DFT results

orthorhombic potassium aluminate, temperature: 300, mass of: K, mass: 85.5 / Boltzmann equation in PET-MAD, on a structure that the potential relaxed and DFT didn't, with K's mass set to 85.5 / direction-averaged lattice thermal conductivity κ<sub>lat</sub> at 300 K from the phonon BTE with a machine learning potential and one element's atomic mass altered: 1.71 W/(m K) / largest principal value of the MLIP-BTE lattice thermal conductivity tensor at 300 K after mass substitution on one element: 1.89 W/(m K) / smallest principal value of the MLIP-based BTE lattice thermal conductivity tensor at 300 K with the mass of one element artificially altered: 1.62 W/(m K) / lattice thermal conductivity anisotropy ratio κ<sub>max</sub>/κ<sub>min</sub> at 300 K (BTE, machine-learned potential, one element's mass changed): 1.17 / average isotopically pure lattice thermal conductivity at 300 K (BTE, machine-learning potential, atomic mass of one element changed): 1.71 W/(m K) / mean frequency-normalised phonon broadening at 300 K from Boltzmann transport using an ML force field with one element's atomic mass artificially changed: 5.27 %
CV2 in P-3m1, +2.4% uniaxial strain along [11-20], other dimensions held / DFT-LDA / min. optical phonon freq. at Γ (imag. as negative): 212.1 cm^-1
Ir<sub>2</sub>RhMn in I-4m2 / DFT (r2SCAN) / absolute local spin moment on Mn including SOC: 3.61 Bohr magnetons
quartz-type germanium oxide, pair made of a N-on-O substitution and an Y-on-Ge substitution / hybrid DFT (HSE06) (remark: N_O–Y_Ge can rearrange into a lower defect; the host may rearrange around N_O–Y_Ge(+2)) / total magnetic moment in charge state +2: 0 Bohr magnetons
SnNiLi(10-10) slab in P6<sub>3</sub>/mmc, nonmagnetic calculation / DFT (r2SCAN) / electron work function: 2.96 eV
V<sub>2</sub>TiMnO<sub>6</sub> in P1 / r²SCAN+U and HSE06 (remark: signs depend on the cell's orientation) / e<sub>21</sub>: -0.42 C/m² / e<sub>22</sub>: -0.31 C/m² / e<sub>23</sub>: -0.07 C/m² / e<sub>24</sub>: -1.13 C/m² / e<sub>25</sub>: -0.57 C/m² / e<sub>26</sub>: -0.41 C/m²
CrRbCl<sub>3</sub> in C2/c / r²SCAN+U+rVV10 / n-type DOS effective mass: 8.4 m_e / N<sub>C</sub> (300 K): 6.1e+20 cm^-3 / energy of the next same-spin conduction band above the lowest conduction band: 0.00 eV / energy of the opposite-spin conduction band minimum above the CBM: 0.02 eV / effective mass of a hole (m*<sub>h</sub>): 12 m_e / m<sub>dh</sub>*: 7.6 m_e
AuSrBaGe<sub>2</sub>Si in Fmmm / DFT (r2SCAN) / stiffness coefficient c<sub>11</sub>: 140 GPa / stiffness coefficient c<sub>12</sub>: 23.6 GPa / stiffness coefficient c<sub>13</sub>: 38.3 GPa / stiffness coefficient c<sub>22</sub>: 90.1 GPa / stiffness coefficient c<sub>23</sub>: 23.0 GPa / stiffness coefficient c<sub>33</sub>: 145 GPa